{"formula": "B₈FMg₂Sc₆", "sg": "P-3m1, trigonal", "xc": "r2SCAN meta-GGA", "shear modulus [GPa]": 75, "Young's modulus [GPa]": 185}
{"formula": "LaMn₂O₁₂Sr₃Ti₂", "sg": "R-3m, rhombohedral", "xc": "r2SCAN+U", "shear modulus [GPa]": 114, "Young's modulus [GPa]": 283, "Poisson ratio": 0.24, "density [g/cm³]": 5.66, "hydrostatic bulk modulus [GPa]": 183, "universal anisotropy index": 0.01}
{"formula": "SmBi2O4I", "sg": "P4/mmm", "case": "electrons", "xc": "HSE06 hybrid DFT", "Seebeck coefficient at 300 K (doping 1e+18 per cm³) [μV/K]": -319, "Seebeck coefficient at 300 K (doping 1e+19 per cm³) [μV/K]": -140, "Seebeck coefficient at 300 K (doping 1e+20 per cm³) [μV/K]": -38}
{"formula": "Cu₄Ga₃MgSr₂", "sg": "P-4m2, tetragonal", "xc": "r2SCAN meta-GGA", "electrons per atom (filled shells, Cu 3d)": 9.8, "band centre from the Fermi level (filled shells, Cu 3d) [eV]": -3.16, "electrons per atom (filled shells, Ga 4s)": 1.5, "band centre from the Fermi level (filled shells, Ga 4s) [eV]": -6.20, "electrons per atom (filled shells, Ga 4p)": 2.9, "band centre from the Fermi level (filled shells, Ga 4p) [eV]": -2.26}
{"formula": "Ba₂OSc₂Si₂", "sg": "I4/mmm, tetragonal", "xc": "SevenNet-l3i5 (machine-learned potential)", "volume [Å³ per atom]": 25.2}
{"formula": "GeP", "sg": "Cmc2₁, orthorhombic", "xc": "r2SCAN+rVV10", "mean Bader basin volume (Ge) [Å³]": 17.4, "mean Bader basin volume (P) [Å³]": 26.6}
{"formula": "In₂P₄SnZn", "sg": "I-42m, tetragonal", "xc": "HSE06 + spin-orbit coupling", "undoped Seebeck coefficient (a, 900 K) [μV/K]": -454, "undoped Seebeck coefficient (c, 900 K) [μV/K]": -420}
{"formula": "CuGe₂Ti", "sg": "P4/nmm, tetragonal", "xc": "r2SCAN meta-GGA", "permittivity at 633 nm (ε1)": 5.5, "permittivity at 633 nm (ε2)": 26}
{"formula": "Ca4Al6O13", "sg": "I-43m", "case": "O vacancy, site 2a at 0 0 0", "xc": "r2SCAN with HSE06 band edges", "remark": "further charges may be stable", "zero phonon line (hole capture at charge 0) [eV]": 3.80, "mean phonon energy (hole capture at charge 0) [meV]": 52, "emission peak if radiative (hole capture at charge 0) [eV]": 3.07}
{"formula": "orthorhombic GdO₃Sc", "xc": "r2SCAN meta-GGA", "formation energy [eV per atom]": -3.80}
{"formula": "B₂Co₃Gd", "sg": "P6/mmm, hexagonal", "xc": "r2SCAN meta-GGA", "elastic constant (C11) [GPa]": 393, "elastic constant (C12) [GPa]": 98.6, "elastic constant (C13) [GPa]": 129, "elastic constant (C33) [GPa]": 329, "elastic constant (C44) [GPa]": 138}
{"formula": "O₆TaVZr", "sg": "P4₂nm, tetragonal", "xc": "r2SCAN+U", "mean Bader charge (Zr) [e]": 2.71, "mean Bader charge (Ta) [e]": 3.05, "mean Bader charge (V) [e]": 2.01, "mean Bader charge (O) [e]": -1.30}
{"formula": "Au₆HfZn", "sg": "C2/m, monoclinic", "xc": "r2SCAN meta-GGA", "volume [Å³ per atom]": 17.4}
{"formula": "Se₈Ta₅", "sg": "C2/m, monoclinic", "xc": "HSE06 hybrid DFT", "sizes of the largest moments within atomic spheres (Ta) [μB]": 0.60}
{"formula": "C₄MoNb₂Ta", "sg": "P1, triclinic", "case": "Cm order", "xc": "GGA-PBEsol", "theoretical band gap [eV]": 0.00}
{"formula": "DyNiSi", "sg": "Pnma, orthorhombic", "xc": "r2SCAN meta-GGA", "formation energy [eV per atom]": -0.85}
{"formula": "CaGa4O7", "sg": "C2/c", "case": "(100) surface, ending in O over Ga, from the bulk band edges", "xc": "r2SCAN meta-GGA", "surface electron affinity [eV]": 3.94}
{"formula": "Cu₅IrNi", "sg": "Cm, monoclinic", "xc": "vdW-DF-C09", "density of states within about 0.2 eV of the Fermi level [states/eV per atom]": 0.598}
{"formula": "O₆SnSrTe", "sg": "P312, trigonal", "xc": "r2SCAN meta-GGA", "mean phonon frequency (Sr) [cm-1]": 127, "mean phonon frequency (Sn) [cm-1]": 212, "mean phonon frequency (Te) [cm-1]": 257, "mean phonon frequency (O) [cm-1]": 461}
{"formula": "AlBa₂GdTe₅", "sg": "P-1, triclinic", "xc": "r2SCAN+rVV10", "theoretical band gap [eV]": 1.33}
{"formula": "Ba₃MgO₆Rh", "sg": "R-3c, rhombohedral", "xc": "r2SCAN meta-GGA", "rms displacement at 298 K (O, c) [Å]": 0.086, "rms displacement at 298 K (O, perpendicular to c) [Å]": 0.090}
{"formula": "AlSiSe3", "sg": "P-31m", "case": "P on Se's site, in the growth that favours it most", "xc": "r2SCAN+rVV10 with HSE06 band edges", "formation energy with Fermi level at valence band top (charge +1) [eV]": 1.15, "formation energy with Fermi level at valence band top (charge 0) [eV]": 1.54, "formation energy with Fermi level at valence band top (charge -1) [eV]": 2.51}
{"formula": "MnRh₂Zn", "sg": "P4/mmm, tetragonal", "xc": "r2SCAN meta-GGA", "states at the Fermi level per eV per atom of its element (Mn 3d)": 0.46, "states at the Fermi level per eV per atom of its element (Rh 4d)": 0.86, "states at the Fermi level per eV per atom of its element (Zn 3d)": 0.020}
{"formula": "AsCl₅Fr₂O", "sg": "I4mm, tetragonal", "xc": "HSE06 hybrid DFT", "theoretical band gap [eV]": 2.36}